First-principles data

compound, symmetry, system, functional, remark, result
Ce2Fe6Be11, #166, -, r2SCAN, -, crystal density 5.55 g cm⁻³; decomposition energy (negative if stable) 197 meV/atom; cohesive energy Ec 4.10 eV/atom; Fermi-level density of states 0.59 per eV per atom
Fm-3m Ir(111) on I4/mcm W5Si3(101), -, -, r2SCAN+rVV10, -, separation work 5.47 J m⁻²; minimum atom–atom distance between film and substrate 2.41 angstrom; Φ(Ir) − Φ(W5Si3) 0.83 eV
BaAu2SnBi, #11, -, r2SCAN+rVV10, -, electric field gradient Vzz at Ba 2.70 ×10²¹ V/m²; ηQ(Ba) 0.09; magnitude of e²qQ/h at the Ba site 15.4 MHz; highest-frequency Ba NQR line 7.71 MHz; ηQ(Sn) 0.98
LaCe3B24, #123, -, r2SCAN, -, La 5d orbital occupancy per atom 1.6; occupied La 5d band center relative to the Fermi level -4.82 eV; La 4f orbital occupancy per atom 0.3; occupied La 4f band center relative to the Fermi level -2.63 eV; Ce 5d orbital occupancy per atom 1.6; occupied Ce 5d band center relative to the Fermi level -4.78 eV
C2H4N2O2, P21/c, -, r2SCAN+rVV10, -, N 2p orbital occupancy per atom 2.9; VBM-referenced center of mass of the occupied N 2p partial DOS -6.53 eV
NbPt on amorphous ZrO2, -, -, r2SCAN with HSE06 band edges, a learned potential made the glass; doubtful, p-type barrier height 3.765 eV
Ti6Nb2Mo, P-3m1, -, r2SCAN + spin-orbit coupling, -, magnetocrystalline anisotropy constant 0.15 MJ/m³; MCA energy 0.036 meV per magnetic atom; μ₀H_a 1.0 T; magnetic hardness parameter κ 1.17; theoretical limit of the magnetic energy product (BH)_max 27 kJ/m³; spin part of the magnetisation 0.37 T
Zr3Si, #86, -, r2SCAN, -, mean Zr Bader volume 19.2 Å³; mean Si Bader volume 25.1 Å³
W2Si, #70, -, r2SCAN, -, modulus of rigidity (G) 162 GPa; Young's modulus (Y) 413 GPa
TiV2Sn, #40, -, r2SCAN, -, unscreened plasma frequency 1.31 eV; root-mean-square Fermi velocity 1.26 ×10⁵ m/s; electrical resistivity times electron MFP 38.3 ×10⁻¹⁶ Ω m²; min. plasma freq. 1.14 eV; maximum Drude plasma frequency 1.47 eV; figure of merit ρλ along the optimal transport axis 30.7 ×10⁻¹⁶ Ω m²
RbTlCuBr6, P1, -, r2SCAN+rVV10 shifted to the HSE06 gap, -, RI (long-wavelength limit) 2.05; ε∞ 4.20; refractive index n (λ = 589 nm) 2.04; long-wavelength Δn 0.191; birefringence (λ = 589 nm) 0.824; lowest photon energy with direct absorption coefficient α_dir ≥ 1 μm⁻¹ 2.03 eV
V3NbAl2N2, #156, +3% equibiaxial strain in (11-20), r2SCAN, doubtful, E_strained − E_unstrained 25.92 meV/atom
Ba2LuNbO6, Fm-3m, -, r2SCAN, -, electron DOS effective mass 4.9 m_0; conduction band effective density of states Nc at 300 K 2.7e+20 cm⁻³; energy separation to the next conduction band 0.00 eV; hole eff. mass 1.7 m_0; density-of-states mass md* for holes 6.0 m_0; VB effective density of states at 300 K 3.6e+20 cm⁻³
Co3NiPt12, #123, -, r2SCAN + spin-orbit coupling, -, magnetic hardness parameter κ 1.47; theoretical limit of the magnetic energy product (BH)_max 61 kJ/m³; spin part of the magnetisation 0.55 T
Co6PdNi, Pmm2, -, r2SCAN, -, average DOS within approximately ±0.2 eV of the Fermi level 0.799 states/eV per atom; DOS spin polarization near EF -66.00 %; highest spin magnetic moment among all atomic sites 1.907 μ_B
NiAu3, #123, -, r2SCAN, -, unscreened plasma frequency 3.38 eV; root-mean-square Fermi velocity 5.90 ×10⁵ m/s; electrical resistivity times electron MFP 29.1 ×10⁻¹⁶ Ω m²; min. plasma freq. 3.03 eV; maximum Drude plasma frequency 3.54 eV; figure of merit ρλ along the optimal transport axis 25.4 ×10⁻¹⁶ Ω m²
GdCrTeO6, #163, -, r2SCAN+U and HSE06, -, ε∞ 3.82; ionic contribution to the dielectric constant 8.73; refractive index (RI) 1.96; optical birefringence 0.138; electronic zero-frequency reflectivity R(0) 0.105; electronic polarizability 13.1 Å³ per formula unit
KSrNbVO6, #98, "double counting: following, bands: r2scan, kelvin: 600", r2SCAN+DMFT at 600 K, -, "proportion of states on the magnetic ions at the poorer edge of the DMFT band gap, defined as 0 if the gap is absent or set by a broad band 0.00 %"
Gd3Lu13O24, #5, -, r2SCAN, without LO-TO splitting, highest Γ-point phonon frequency 609 cm⁻¹
Ba2Cu2Se2S, #12, -, r2SCAN+rVV10, -, modulus of rigidity (G) 26.9 GPa; Young's modulus (Y) 69.4 GPa; Poisson's ratio ν 0.29; crystal density 5.85 g cm⁻³; bulk modulus under hydrostatic loading 54.8 GPa; universal anisotropy index A^U 0.72
Sc11Sb3O24, #1, -, r2SCAN, -, V/N 11.4 Å³/atom
TlNiPuCl6, #163, -, r2SCAN+U, -, theoretical min. direct gap 1.96 eV; theoretical band gap including spin-orbit coupling 1.72 eV
Ag3Ga(PO4)2, #12, holes, HSE06 + spin-orbit coupling, -, Seebeck coefficient S at T = 900 K and doping concentration 1e+18 cm⁻³ 804 uV/K; Seebeck coefficient S at T = 900 K and doping concentration 1e+19 cm⁻³ 606 uV/K; Seebeck coefficient S at T = 900 K and doping concentration 1e+20 cm⁻³ 407 uV/K; Seebeck coefficient S at T = 900 K and doping concentration 1e+21 cm⁻³ 204 uV/K
Ca5Bi6O8Cl12, #71, -, r2SCAN, -, E_f -2.08 eV/atom